According to r²SCAN+rVV10 shifted to the HSE06 gap, Ag2PdAuCl6 [P1, triclinic] has a long-wavelength index of refraction of 2.36, an optical permittivity ε_opt of 5.59, a refractive index at 589 nm of 2.95, a Δn(λ → ∞) of 0.422, a birefringence Δn at 589 nm of 1.440 and a direct absorption edge (α = 1 μm⁻¹) of 1.44 eV. At the r²SCAN+rVV10 shifted to the HSE06 gap level, C8H16Ag2N8Pt [P-1] shows a long-wavelength index of refraction of 1.79, an optical permittivity ε_opt of 3.22, a refractive index at 589 nm of 1.85, a Δn(λ → ∞) of 0.165, a birefringence Δn at 589 nm of 0.226 and an Abbe number of 18.